DFT results

* Sr2Zn(OH)6 (P21/c): r2SCAN high-frequency dielectric constant 2.96, ionic dielectric constant ε_ion 22.2, n 1.72, refractive index anisotropy (Δn) 0.009, R (below E_g) 0.070, electronic polarisability 13.5 Å³ per formula unit
* Hf2ON2 (I4/mmm, #139), V_Hf defect: r²SCAN with HSE06 band edges (remark: further charges may be stable) number of unpaired spins in charge state +4 0.00, number of unpaired spins in charge state +2 0.00, number of unpaired spins in charge state -3 1, number of unpaired spins in charge state -4 0.00
* amorphous Ge41Sb7Se28S24: r²SCAN+rVV10 (remark: a learned potential made the glass) Born effective charge averaged over Ge atoms 2.14 e, Born effective charge averaged over S atoms -2.13 e, Born effective charge averaged over Sb atoms 2.28 e, Born effective charge averaged over Se atoms -1.82 e
* BiCaTlI6 (P312, #149): HSE06 calculated bandgap 2.9 eV
* Al20Si4P15 (I-4m2, #119): r2SCAN net magnetic moment μ 0.0 μB/atom
* GaCaIO6 (P-31c, #163): r²SCAN shifted to the HSE06 gap index of refraction at 589 nm for light polarized perpendicular to the c-axis 1.85, refractive index along the c axis at 589 nm 1.80
* SnIrZr (P-62c, #190): r2SCAN ρλ product along the least favorable axis 81.6 ×10⁻¹⁶ Ω m²
* W3RbTe3 (P63/m, #176): r²SCAN+rVV10 heat of formation -0.4 eV per atom
* AlAs0.625P0.375/In0.625Ga0.375P (substrate: GaAs(110)): HSE06 + spin-orbit coupling electron barrier from AlAs0.625P0.375 into In0.625Ga0.375P 0.059 eV, hole barrier from AlAs0.625P0.375 into In0.625Ga0.375P -0.285 eV, calculated bandgap of AlAs0.625P0.375 1.986 eV, calculated bandgap of In0.625Ga0.375P 1.761 eV
* Ac2PrK3Se6 (C2/m, #12): r²SCAN+rVV10 electron effective mass along the b axis 0.46 m_e, electron mass 10° off the ab-plane normal 0.58 m_e, m_e* (10° from [100]) 0.76 m_e
* Bi7Na3K3Te14 (P3m1, #156): r²SCAN+rVV10 ρ 6.17 g/cm^3, E_compound − E_competing phases 25 meV atom⁻¹, E_coh 2.80 eV per atom, density of states at the Fermi level 0.29 per eV per atom
* C9H9Br3 (P-1, #2): r²SCAN+rVV10 bulk elastic modulus 13 GPa
* CuHgSeCl (Pbam): r2SCAN (remark: without LO-TO splitting) maximum zone-center phonon frequency (no LO-TO splitting) 275 cm⁻¹
* P4/nmm TmOI(001) deposited on P-3m1 CaCd2P2(0001): r²SCAN+rVV10 interface separation energy 0.322 J/m^2, d_min (film–substrate) 3.26 angstrom, interface dipole Δ -0.645 eV
* ordered In1.5Ga0.5O3 (R-3, #148), Mg_Ga defect, 3a site at (0, 0, 0): r²SCAN with HSE06 band edges zero-phonon transition energy for electron capture by the q = 0 defect 2.25 eV, E_rel (e⁻ capture at q = 0) 0.78 eV, mean phonon energy of the q → q − 1 electron-capture transition with q = 0 51 meV, lower-bound Huang-Rhys factor for capture of an electron by the defect with charge 0 15.3, configuration-coordinate crossing-point barrier for electron capture by the 0 charge state 0.69 eV, photoluminescence peak energy for radiative recombination of a conduction-band electron with the defect in charge state 0 1.47 eV
* Al (P6/mmm, #191): HSE06 (remark: without LO-TO splitting) maximum zone-center phonon frequency (no LO-TO splitting) 335 cm⁻¹
* Au2Cu9Pd (P4/mmm, #123): r2SCAN average atomic basin volume of palladium from Bader analysis 15.7 Å^3, average atomic basin volume of copper from Bader analysis 11.3 Å^3, average atomic basin volume of gold from Bader analysis 18.0 Å^3
* HgZn3Ba4As4 (P1, #1): MACE-MPA-0 (machine-learned potential) minimum optical phonon frequency ω_min at the Γ point (imaginary modes negative) 39.33 cm⁻¹
* Ta3YO9 (P21/m, #11), (10-2) facet: r²SCAN+rVV10 surface ionization potential (IP) 7.2 eV
* InCuIrHf (F-43m, #216): r2SCAN number of 5s electrons per indium atom in filled states 1.1, occupied In 5s band centre relative to E_F -6.91 eV, number of 5p electrons per indium atom in filled states 2.5, occupied In 5p band centre relative to E_F -3.61 eV
* W2C (P-31m), dilute O solute on C's site: r2SCAN (remark: with a chemical potential of -0.35 eV for the replaced atom) solution energy E_sol (elemental solute reference) -0.66 eV
* NaSrAs (F-43m): PBEsol+D3(BJ) relative permittivity ε_r (electronic contribution, averaged over directions) 6.489, long-wavelength refractive index n_∞ averaged over polarisation directions 2.547, n_e − n_o 0.000
* Co3Si (P63/mmc): r²SCAN+rVV10 density of states N(E) averaged over approximately E_F ± 0.4 eV 1.043 states/eV per atom
* Ca3In2As4 (Pnnm), interstitial H: r²SCAN+rVV10 with HSE06 band edges (−/+) CTL above the VBM 0.58 eV, (−/+) CTL below the CBM 0.29 eV